Calculated properties

At the r²SCAN, harmonic, at constant volume level, Sc6SiSe5 (C2/m) shows a harmonic heat capacity at 298 K by r2SCAN of 278 J/(mol K). At the r²SCAN level, LaAu8Bi3 (R3m) shows an E above hull of 51 meV atom⁻¹, an atomization energy per atom of 3.42 eV per atom, a Fermi-level density of states of 0.23 per eV per atom, a bare Sommerfeld coefficient of 6.6 mJ/(mol K²), a ρ of 14.81 g/cc and a spin-orbit-corrected formation energy per atom of -0.221 eV per atom.